{"formula": "tetragonal Mn₂Pd₉Zn", "sg": "P4/mmm, no. 123", "xc": "r²SCAN", "cell volume per atom [A^3/atom]": 15}
{"formula": "monoclinic AgCuBr₄", "sg": "C2/c, no. 15", "xc": "r²SCAN+rVV10 shifted to the HSE06 gap", "real part of the refractive index at 589 nm with the electric field 6° off the a axis": 0.80, "refractive index at 589 nm nearly normal to the ac plane": 1.58, "n (λ = 589 nm, E nearly ⊥ ab)": 1.85}
{"formula": "BaSi6 on Si(001), with segregated As", "xc": "r²SCAN with HSE06 band edges", "remark": "this method failed its lab check", "electron barrier height [eV]": 0.49, "hole barrier height [eV]": 0.63}
{"formula": "D022 TaPd₃", "xc": "PET-OMAD-S (machine-learned potential)", "single-crystal elastic constant C44 [GPa]": 122.1, "polycrystalline Poisson's ratio ν (Hill average)": 0.315, "isotropic aggregate V_P [km s⁻¹]": 4.987, "transverse elastic wave velocity in the polycrystal [km s⁻¹]": 2.594, "Debye temperature from elastic constants [K]": 351.1}
{"formula": "tetragonal Gd₂BiO₂", "sg": "I4/mmm, no. 139", "case": "ε_biax = -2% in the (001) plane", "xc": "CHGNet 0.3.0 (machine-learned potential)", "cell volume per atom [A^3/atom]": 21}
{"formula": "monoclinic BaTa₂S₆", "sg": "C2/m, no. 12", "xc": "r²SCAN+rVV10", "conduction-band effective mass along b [m₀]": 0.54, "conduction-band effective mass 16° off the bc-plane normal [m₀]": 1.2, "conduction-band effective mass at 16° from the c axis [m₀]": 12}
{"formula": "Ca2Rh3CuGe4", "sg": "P-4m2", "xc": "r²SCAN", "bare intraband plasma frequency ħω_p [eV]": 4.38, "unscreened plasma energy (minimum over polarisation directions) [eV]": 3.02, "lowest-energy plasmon [eV]": 15.81, "localised surface plasmon Q factor (−ε_1/ε_2) for 633 nm light": 1.3, "opaque-surface solar absorptance α_sol [%]": 32, "fraction of daylight transmitted by a 10-nm-thick film [%]": 45}
{"formula": "monoclinic Ba₂GeAs₂", "sg": "P2₁/c, no. 14", "case": "O-on-As substitution (OAs), Wyckoff 4e, x = 0.24, y = 0.6, z = 0.66", "xc": "r²SCAN+rVV10 with HSE06 band edges", "free-to-bound emission linewidth at 300 K (hole capture in charge state 0) [eV]": 0.27}
{"formula": "monoclinic SmEr₃S₆", "sg": "P2₁/m, no. 11", "case": "evaluated at temperature T = 300 K", "xc": "r²SCAN", "a-axis lattice thermal conductivity of a single 100 nm grain [W/m-K]": 1.6, "κ_L along b in a single 100 nm grain [W/m-K]": 3.2, "single-grain lattice thermal conductivity κ_l (c axis, 100 nm grain) [W/m-K]": 2.0}
{"formula": "RbNpO4", "sg": "P21/c", "xc": "r²SCAN", "cell volume per atom [A^3/atom]": 17}
{"formula": "thortveitite-type In2Ge2O7", "sg": "C2/m", "case": "Cr substituting for Ge, 1 in 8", "xc": "HSE06", "calculated ε(lowest unoccupied) − ε(highest occupied) [eV]": 2.945, "M_tot per cell [μ_B]": 2, "maximum atom-resolved spin moment [μ_B]": 1.687}
{"formula": "Cu6AuO8", "sg": "P2/m", "xc": "r²SCAN", "calculated E_g [eV]": 0.0}
{"formula": "rhombohedral CdAlBiTe", "sg": "R3m, no. 160", "xc": "r²SCAN+rVV10", "shear modulus of elasticity [GPa]": 19, "elastic modulus [GPa]": 51}
{"formula": "Pm-3m ThRh3(110) on I4/mmm Bi2O2Te(103)", "xc": "r²SCAN+rVV10", "minimum atom–atom distance between film and substrate [Å]": 2.30}
{"formula": "orthorhombic Ta₂Nb₃W", "sg": "Cmmm, no. 65", "xc": "r²SCAN", "cell volume per atom [A^3/atom]": 18}
{"formula": "tetragonal SrCaGa", "sg": "P4/nmm, no. 129", "xc": "AM05", "DOS near E_F (about ±0.2 eV) [states/eV per atom]": 1.113}
{"formula": "orthorhombic CaNi₅Si₂", "sg": "Immm, no. 71", "xc": "r²SCAN", "incompressibility [GPa]": 136}
{"formula": "triclinic MgSb₆S₈I₄", "sg": "P1̄, no. 2", "xc": "r²SCAN+rVV10", "Bader volume averaged over Mg sites [Å3]": 5.9, "Bader volume averaged over Sb sites [Å3]": 22.7, "Bader volume averaged over S sites [Å3]": 28.3, "Bader volume averaged over I sites [Å3]": 42.6}
{"formula": "R-3m LaCuO2(01-12) on F-43m AlAs(110)", "xc": "r²SCAN+rVV10", "work of separation W_sep [J m-2]": 0.88, "minimum atom–atom distance between film and substrate [Å]": 1.78, "interface dipole barrier [eV]": -1.85}
{"formula": "orthorhombic Ga₂SSe₂", "sg": "Imm2, no. 44", "xc": "PET-OMat-S (machine-learned potential)", "lowest zone-center optical phonon frequency (negative if imaginary) [cm^-1]": 83.06, "directionally averaged lattice thermal conductivity κ_L at 300 K [W/m-K]": 7.451, "directionally averaged lattice thermal conductivity at 300 K without isotope scattering [W/m-K]": 7.626}
{"formula": "tetragonal CaRuO₄", "sg": "I4₁/amd, no. 141", "xc": "r²SCAN", "mean vibrational wavenumber of the Ca sublattice [cm^-1]": 199, "mean vibrational wavenumber of the Ru sublattice [cm^-1]": 232, "mean vibrational wavenumber of the O sublattice [cm^-1]": 389}
{"formula": "BaMn2As2", "sg": "I4/mmm", "xc": "LDA", "E_f [eV per atom]": -0.6}
{"formula": "tetragonal TbMn₄Si₂", "sg": "P4₂/mnm, no. 136", "case": "double counting: fixed, bands: r2scan, kelvin: 600, wavelength: 730", "xc": "r²SCAN+DMFT at 600 K with a fixed double counting", "remark": "4f levels left out", "band gap in the paramagnetic state (DMFT optics) [eV]": 0.0, "730 nm optical reflectivity within DMFT [%]": 58, "DMFT-calculated linear absorption coefficient for 730 nm light [per μm]": 61.4, "∫σ_DMFT(ω)dω/∫σ_band(ω)dω for ħω below 0.5 eV [%]": 84, "DMFT solar absorptance of a flat metal surface [%]": 43, "light transmittance τ_v (metal film, thickness 10 nm, DMFT) [%]": 26}
{"formula": "Sb4Se3", "sg": "R-3m", "case": "+2% uniaxial strain along [1-100], other dimensions held", "xc": "r²SCAN+D3(BJ)", "lowest zone-center optical phonon frequency (negative if imaginary) [cm^-1]": 20.42}
{"formula": "HfNi2Si2", "sg": "I4/mmm", "case": "(001) surface, ending in half a plane of Hf over Si", "xc": "r²SCAN", "work function [eV]": 3.7}
{"formula": "wolframite-type GaTaO₄", "xc": "DD-RSH-CAM", "calculated min. direct gap [eV]": 6.611}
{"formula": "alpha-GaPO₄", "sg": "P3₁21, no. 152", "case": "O vacancy (VO), 6c site at fractional coordinates (0.09, 0.68, 0.27), growth optimized for forming this defect", "xc": "r²SCAN with HSE06 band edges", "remark": "further charges may be stable", "defect formation energy ΔH_D,q (q = +2, E_F = E_V) [eV]": -4.10, "defect formation energy ΔH_D,q (q = 0, E_F = E_V) [eV]": 0.94}
{"formula": "tetragonal Cu₂MgGeTe₄", "sg": "I4̄2m, no. 121", "case": "evaluated at temperature T = 300 K", "xc": "r²SCAN+rVV10", "a-axis lattice thermal conductivity of a single 100 nm grain [W/m-K]": 3.3, "κ_L along b in a single 100 nm grain [W/m-K]": 3.3, "single-grain lattice thermal conductivity κ_l (c axis, 100 nm grain) [W/m-K]": 2.4}
{"formula": "orthorhombic La₃Ru₂Sn₇", "sg": "Cmmm, no. 65", "xc": "r²SCAN", "shear modulus of elasticity [GPa]": 33.9, "elastic modulus [GPa]": 89.1, "Poisson coefficient": 0.31, "mass density [g cm⁻³]": 7.74, "bulk modulus (K) [GPa]": 79.2, "universal anisotropic index": 0.19}
{"formula": "monoclinic LaNb₇O₁₂", "sg": "P2₁/c, no. 14", "xc": "r²SCAN", "stiffness coefficient c46 [GPa]": 3.8}
{"formula": "hexagonal Sc₃Ni₂PdSn₃", "sg": "P6̄2m, no. 189", "xc": "r²SCAN", "density of states at the Fermi level with spin-orbit coupling [per eV per atom]": 0.34}
{"formula": "trigonal TlMgInCl₆", "sg": "P3̄1c, no. 163", "xc": "r²SCAN+rVV10", "cell volume per atom [A^3/atom]": 28}